Computed values

r2SCAN+rVV10 predicts that a-Si–C–N–H (47 at.% Si, 30 at.% C, 17 at.% N and 6 at.% H, mass density 2.497 g cm⁻³) (remark: a learned potential made the glass; this method failed its lab check; its conductivities tend to be low) has a diffuson thermal conductivity (Allen-Feldman) at 300 K of 1.10 W m⁻¹ K⁻¹ and a thermal diffusivity (300 K) of 0.578 mm²/s.

MACE-MPA-0 (machine-learned potential) predicts that YbAu3B2 in P6/mmm, No. 191 (remark: doubtful: it relaxed to a cell whose proportions differ from the given one's by over 8%) has a formation energy from the elements of 0.12 eV per atom.

DFT-r2SCAN gives MgIr2O6 in P321, No. 150 a volumetric mass density of 9.14 g/cm^3, an energy above the lowest-energy combination of other phases of 90 meV atom⁻¹, an E_coh of 4.93 eV per atom and a DOS at the Fermi level of 0.47 per eV per atom.

DFT-r2SCAN predicts that Nd3ScO6 in R-3, No. 148 (remark: 4f levels left out) has a convex hull distance ΔE_hull of 19 meV atom⁻¹ and a volumetric mass density of 6.06 g/cm^3.

DFT-PBEsol gives CsLiTeBr4Cl2 in C2, No. 5 (remark: doubtful) a hole effective mass (harmonic mean over directions) of 5.502 mₑ.

DFT-r2SCAN gives Tm3Mn3Ga2Si in P-62m, No. 189 a Ga 4p orbital occupancy per atom of 2.7, an occupied Ga 4p band center relative to the Fermi level of -1.84 eV, a Si 3p orbital occupancy per atom of 3.5 and an occupied Si 3p band center relative to the Fermi level of -3.09 eV.

r2SCAN+U predicts that CrZrO4 in P2/c, No. 13 has a main component V_zz of the EFG tensor at Cr of -8.49 ×10²¹ V/m², an asymmetry parameter η of the Cr EFG tensor of 0.22, a magnitude of e²qQ/h at the Cr site of 30.8 MHz, a highest nuclear quadrupole resonance frequency of chromium of 15.5 MHz, a main component V_zz of the EFG tensor at Zr of -6.94 ×10²¹ V/m² and an asymmetry parameter η of the Zr EFG tensor of 0.94.

r2SCAN+rVV10 predicts that Fm-3m CoSi2(111) on P63/mcm Zr5Si3(10-10) has an ideal work of separation (W_sep) of 3.81 J m-2, a smallest cross-interface atomic separation of 2.54 Å and an interfacial contact potential of 1.60 eV.

DFT-r2SCAN predicts that BaBiF7 in Pa-3 (at 300 K) has a phonon frequency at 50% of cumulative κ_lat (grain size 100 nm) of 32 cm-1 and a phonon frequency at 90% of cumulative κ_lat (grain size 100 nm) of 143 cm-1.

DFT-HSE06 gives CaS2 in Immm (on the lattice of BaS2) an average distance from each atom to its closest neighbor of 2.480 Å and a ⟨d⟩ from the Ca site to its 8 NNs of 3.226 Å.

r2SCAN+rVV10 shifted to the HSE06 gap predicts that C7H4N2O2Se in P21, No. 4 has a static refractive index n(0) of 1.95, an ε_∞ of 3.79, a refractive index n (λ = 589 nm) of 2.08, an optical anisotropy Δn in the long-wavelength limit of 0.567, a Δn at 589 nm of 0.743 and a reciprocal dispersive power of 6.0.

DFT-r2SCAN predicts that BaLaPd2In4 in Amm2 has a real part of the relative permittivity at 633 nm of 0.05 and an optical dielectric constant (imaginary part, 633 nm) of 22.

r2SCAN+rVV10 gives Cs2KAcBr6 in P21/c, No. 14 a Bader partial charge averaged over Cs sites of 0.86 e, a Bader partial charge averaged over K sites of 0.84 e, a Bader partial charge averaged over Ac sites of 2.16 e and a Bader partial charge averaged over Br sites of -0.79 e.

DFT-r2SCAN gives Ba2MgGa3 in Imm2, No. 44 a cell volume per atom of 30.3 A^3/atom.

DFT-r2SCAN predicts that perovskite-type rubidium niobate in Amm2, No. 38 has an elastic constant C44 of 2.9 GPa, an elastic constant C55 of 86.3 GPa and an elastic constant C66 of 97.0 GPa.

rVV10 gives C6H6Br2As2O in P-1, No. 2 (remark: doubtful) an a of 7.313 Å.

r2SCAN+DMFT at 600 K with a fixed double counting gives FeAl2Si2 in C2/m, No. 12 a relative DMFT spectral weight of the magnetic ions at the poorer gap edge (taken as 0 for no gap or a gap set by a wide band) of 0.00 % and a mean persistent Fe moment (DMFT) of 0.24 μ_B.

DFT-HSE06 predicts that CrVO4-type indium orthophosphate in Cmcm, No. 63 has a theoretical band-gap energy of 4.70 eV. Experiment gives it a band gap of 4.5 eV (orthorhombic).

DFT-r2SCAN gives MgTiNi2Bi2 in I-42d, No. 122 (at T = 300 K) a third-order force as a percentage of the second-order force for classical thermal displacements of 16, a four-phonon scattering as a percentage of all scattering of heat-carrying phonons of 5 and a Wigner coherence term as a percentage of total κ_L of 2.

r2SCAN+rVV10 shifted to the HSE06 gap predicts that Tl3Tb2BiSe6 in C2/m, No. 12 (remark: 4f levels left out) has a theoretical absorption onset relative to the band gap of 1.02 eV, a photon energy hν at the 10 per micron onset of direct absorption of 2.56 eV, an α_dir(589 nm) of 0.60 per μm and an ideal PCE at 0.5 μm absorber thickness (direct transitions only) of 8.9 %.

r2SCAN+rVV10 with HSE06 band edges predicts that Sb vacancy in hexagonal antiperovskite Ba3SbN in P63/mmc (remark: further charges may be stable) has an unpaired electron count at charge +2 of 1 and an unpaired electron count at charge +1 of 0.00.

DFT-HSE06 predicts that RbK2HoV2O8 in P-3m1, No. 164 (remark: 4f levels left out) has a theoretical min. direct gap of 5.10 eV.

a dielectric-dependent hybrid+SOC gives La0.5Bi0.5ScO3/SrHfO3 on CaZrO3(001) (remark: this method failed a lab check: barrier for electrons) a ΔE_c (SrHfO3 relative to La0.5Bi0.5ScO3) of 1.190 eV.

r2SCAN+rVV10 and r2SCAN predicts that HfP2S6 in Fdd2, No. 43 has a dimensionless Fröhlich coupling strength for electrons of 2.01, an electron polaron binding energy E_p of 72 meV, a Fröhlich α (holes) of 2.10, a binding energy E_pol of a hole polaron of 75 meV and an average energy of the polar longitudinal-optic modes of 35 meV.

DFT-HSE06 predicts that LiScGe2O6 in P21/c has an ε_∞ of 3.19, an index of refraction of 1.79, a birefringence magnitude of 0.005, a sub-bandgap reflectance of 0.080 and an electronic part of the polarisability (α_el) of 11.8 Å³ per formula unit.

DFT-r2SCAN predicts that the (0001) surface of NaLuPt6Au2B2 in P6/mmm has a surface formation energy of 1.24 J m-2.

r2SCAN with HSE06 band edges predicts that a Fe_{Sb} center in valentinite (antimony sesquioxide) (remark: further charges may be stable) has a ZPL position for electron capture by a center of charge 0 of 1.87 eV, an E_rel (e⁻ capture at q = 0) of 1.45 eV and a mean energy of the phonons coupled to electron capture by a center of charge 0 of 60 meV.

DFT-r2SCAN gives the Ca–Zn antisite pair in Ca2ZnAsP in Cmc21, No. 36 (charge: 0) an antisite pair formation energy (nearby sites) of 2.50 eV.

DFT-HSE06 gives zinc fluorozirconate in P-31c, No. 163 (using the ZnTiF6 cell parameters) a theoretical E_g^dir of 8.374 eV.

DFT-r2SCAN predicts that ScAuZn in P-6m2, No. 187 has a density of states at the Fermi level with spin-orbit coupling of 0.46 per eV per atom.

r2SCAN+U gives double perovskite La2CoIrO6 a cell volume per atom of 12.6 A^3/atom.

r2SCAN+rVV10 predicts that K3TlBr4 in I4/mmm, No. 139 has a convex hull distance ΔE_hull of 7 meV atom⁻¹, an E_coh of 3.10 eV per atom, a volumetric mass density of 3.78 g/cm^3 and a formation energy per atom including spin-orbit coupling of -1.693 eV per atom.